Calculated properties

According to HSE, Cd2Hg2ZnSe5 (Cm, no. 8) has a volume of the conventional unit cell of 558.0 Å³ and a number of formula units Z of 2.
At the PET-OMat-S (machine-learned potential) level, Ba2Zn3HgAl2Ge2 (C2, no. 5) shows a volume of the conventional unit cell of 467.2 Å³ and a number of formula units Z of 2.